At the r2SCAN+rVV10 level, SbSF (space group Pnma) shows an electron effective mass along b of 0.26 m_0, an electron effective mass along [001] of 0.42 m_0 and an effective electron mass in the a direction of 0.44 m_0.
At the r2SCAN+U level, orthorhombic Mn2O3(OH) (space group Pmc2_1, No. 26) shows an effective electron mass in the a direction of 1.8 m_0, an electron effective mass along b of 5.9 m_0 and an electron effective mass along [001] of 6.0 m_0.
According to r2SCAN+rVV10, monoclinic NdYCl3 (space group C2/m, No. 12) has an electron effective mass along b of 1.0 m_0, a m_e* at 6° from c of 1.7 m_0 and an electron effective mass at 6° from the normal to the bc plane of 11 m_0.
According to DFT-r2SCAN, tetragonal Fr2KPdF6 (space group I4/mmm, No. 139) has an effective mass of conduction electrons within the a–b plane of 26 m_0.
According to DFT-r2SCAN, trigonal CaGaSnH (space group P3m1, No. 156) has an effective mass of conduction electrons within the a–b plane of 0.32 m_0 and an electron effective mass along [001] of 0.25 m_0.
At the DFT-r2SCAN level, monoclinic Rb3Sr2TaO6 (space group C2/m, No. 12) shows a m_e* at 9° from [101] of 0.52 m_0, an electron effective mass along b of 0.60 m_0 and a m_e* at 3° from [10−1] of 0.61 m_0.
According to r2SCAN+rVV10, triclinic C11H14N4O2 (space group P1, No. 1) has a m_e* at 13° from [110] of 11 m_0 and a m_e* at 15° from [011] of 26 m_0.
At the r2SCAN+rVV10 level, orthorhombic Hg2SiO4 (space group Fddd, No. 70) shows an electron effective mass along [001] of 0.27 m_0, an effective electron mass in the a direction of 0.54 m_0 and an electron effective mass along b of 0.75 m_0.